DFT results

Mg4Ir3RhPt4Zn4 (P-43m) by GGA-PBEsol => ΔEf -0.5 eV per atom
CoAsTe (Pmn21) by r2SCAN+rVV10 => ΔEf -0.2 eV per atom
C4H16Cl2N2O10 (P21/c) by r2SCAN+rVV10 => minimum H–O interatomic distance 0.97 angstrom, minimum H–N interatomic distance 1.03 angstrom, minimum C–H interatomic distance 1.09 angstrom, minimum O–Cl interatomic distance 1.44 angstrom
MgRh2Al2 (P4/mbm) by r²SCAN => imaginary part of the interband dielectric function at 3 eV 8.2, imaginary part of the interband dielectric function at 5 eV 7.8
SrCuAuSn2 (I-4m2) by r²SCAN => ⟨V_Bader⟩(Sr) 20.4 Å³, ⟨V_Bader⟩(Cu) 18.4 Å³, ⟨V_Bader⟩(Au) 27.2 Å³, ⟨V_Bader⟩(Sn) 27.2 Å³
aragonite CaCO3 (Pnma), interstitial H, in the growth that favours it most by r2SCAN with HSE06 band edges => formation energy (charge +1, Fermi level at VBM) -1.37 eV, formation energy (charge -1, Fermi level at VBM) 5.90 eV
BiMoO4 (Cmcm) by r2SCAN+rVV10 => calculated density 7.64 g cm⁻³, cohesive energy Ec 5.20 eV per atom, electronic DOS g(EF) 0.195 per eV per atom
Zr2TiIn (C2/m) by r2SCAN+SOC => anisotropy constant K 0.13 MJ/m³, magnetocrystalline energy 0.070 meV per magnetic atom